First-principles data

With r²SCAN, we obtain for a (11-20) slab of Ge5Si4C in R3m (5.7 Å slab) a mean distance to the nearest neighbour of 2.224 Å, a distance between the film's outermost nuclei of 4.823 Å and a shortest distance between two atoms of 1.588 Å.
With r²SCAN, we obtain for Ca2Bi2O7 in C2/m (on the lattice of Ca2V2O7) a mean distance to the nearest neighbour of 1.998 Å and a mean distance from the Bi site to its 4 nearest neighbours of 1.970 Å.
Calculations on Al6BAs7 in R3m (+2.25% biaxial strain parallel to (0001), zero out-of-plane strain) with HSE yield a mean distance to the nearest neighbour of 2.407 Å, a shortest distance from Al to its first shell of neighbours of 2.465 Å and a longest distance from Al to its first shell of neighbours of 2.481 Å.
Calculations on LuGaTe3 in Cmc21 (in the ScGaTe3 lattice) with r²SCAN+D3(BJ) yield a mean distance to the nearest neighbour of 2.668 Å and a mean distance from the Lu site to its 6 nearest neighbours of 2.972 Å.
Calculations on Ga2SbAs in P-6m2 (on the lattice of Al2SbAs) with r²SCAN yield a mean distance to the nearest neighbour of 2.688 Å and a mean distance from the Ga site to its first shell of neighbours of 2.775 Å.
Calculations on a (11-20) slab of BaGeOsO6 in P312 (10.3 Å slab) with HSE yield a mean distance to the nearest neighbour of 1.918 Å, a distance between the film's outermost nuclei of 10.80 Å and a shortest distance between two atoms of 1.660 Å.
With r²SCAN, we obtain for Ga4Sb3P in P-43m (under uniaxial strain of -4.5% in the [111] direction, other dimensions fixed) a mean distance to the nearest neighbour of 2.459 Å, a shortest distance from Sb to its first shell of neighbours of 2.567 Å and a longest distance from Sb to its first shell of neighbours of 2.609 Å.